Computed values

With r2SCAN+rVV10, we obtain for AgCsF4 (I4/mcm) a total spin moment per formula unit of 0.00 μB. Calculations on Pd4Cu2S (P4/mmm) with r2SCAN meta-GGA yield a net magnetic moment of 0.00 μB per formula unit. With WC, we obtain for CrSbO4 (Cmmm) (remark: other calculations of this phase find no net moment) a total spin moment of 2.99 μB per formula unit. With r2SCAN-L, we obtain for FeAgSb (P4/nmm) (remark: another spin order may be lower) a net magnetic moment of 2.50 μB per formula unit. Calculations on pyrochlore Ru2Gd2O7 with r2SCAN meta-GGA (remark: the magnetic order is undecided) yield a net magnetic moment per formula unit of 0.00 μB. Calculations on BiNa3O3 (I-43m) with r2SCAN meta-GGA yield a net magnetic moment of 0.00 μB per formula unit. With r2SCAN+rVV10, we obtain for HfGeS3 (P21/m) a total magnetic moment of 0.00 μB per formula unit. Calculations on LiO2 (P-42_1m) with r2SCAN meta-GGA yield a net magnetic moment per formula unit of 0.00 μB. Calculations on Sn2PbIn3IrNi5 (Pmm2) with r2SCAN meta-GGA (remark: the magnetic order is undecided) yield a net magnetic moment per formula unit of 0.00 μB. Calculations on CoPdNi2In (P3m1) with AM05 (remark: another spin order may be lower) yield a net moment of 2.70 μB per formula unit. Calculations on Ga2CdSe4 (C222_1) with r2SCAN+rVV10 yield a net magnetic moment of 0.00 μB per formula unit. With HSE06 hybrid DFT, we obtain for BaAl2Mn2O8 (P-3) (remark: another spin order may be lower) a magnetic moment of 6.00 μB per formula unit. With r2SCAN+U, we obtain for V2ScO6 (P2_1) (remark: the magnetic order is undecided) a net magnetic moment per formula unit of 1.00 μB. With r2SCAN+rVV10, we obtain for Bi3Nb2Sc3 (P6_3/mcm) a total spin moment of 0.00 μB/formula unit. Calculations on TcLi2O3F3 (P31m) with r2SCAN meta-GGA yield a magnetic moment of 0.00 μB per formula unit. Calculations on MgRu3Sb3 (P-4) with r2SCAN+rVV10 yield a magnetic moment of 0.00 μB/formula unit. Calculations on CrAlCu2O4 (P-3m1) with r2SCAN+U yield a total magnetic moment of 0.00 μB/formula unit. With PBE+U, we obtain for Li3VF7 (R3m) (remark: another spin order may be lower) a total spin moment per formula unit of 1.00 μB. Calculations on LaCrSb3 (Pbcm) with r2SCAN+rVV10 yield a net magnetic moment per formula unit of 0.00 μB. With r2SCAN meta-GGA, we obtain for N-Nb2O5 a magnetic moment of 0.00 μB per formula unit. With revTPSS, we obtain for α-PtTi a magnetic moment of 0.00 μB/formula unit. With DFT (PBEsol), we obtain for LaGdNi4Ga2 (P-6m2) (remark: another spin order may be lower) a magnetic moment of 7.06 μB per formula unit. With r2SCAN meta-GGA, we obtain for Cu2CaO4 (I4_1/amd) a magnetic moment per formula unit of 0.00 μB. Calculations on AlGaAsP (I2_12_12_1) with HSE06 hybrid DFT yield a total spin moment of 0.00 μB per formula unit. Calculations on Sn4MoNb (I4/mcm) with r2SCAN meta-GGA yield a magnetic moment of 0.00 μB/formula unit. With r2SCAN meta-GGA, we obtain for Al2Ti2N (R-3m) a magnetic moment of 0.00 μB/formula unit. Calculations on Ti3Ni5O12 (R-3) with r2SCAN+U (remark: the magnetic order is undecided) yield a total spin moment of 4.0 μB per formula unit. Calculations on Ni4PdCo (P2/m) with PBEsol+SOC (remark: another spin order may be lower) yield a total magnetic moment of 4.65 μB/formula unit. Calculations on TaLaO4 (Pbca) with r2SCAN meta-GGA yield a magnetic moment of 0.00 μB per formula unit. Calculations on Y2AsPo5 (Amm2) with r2SCAN+rVV10 yield a net magnetic moment per formula unit of 0.00 μB. Calculations on Nb5Fe (P4/mmm) with r2SCAN+rVV10 (remark: other calculations of this phase find no net moment) yield a total magnetic moment per formula unit of 0.59 μB. Calculations on CaY4AgAlBi (P4/mbm) with r2SCAN meta-GGA yield a magnetic moment of 0.00 μB/formula unit.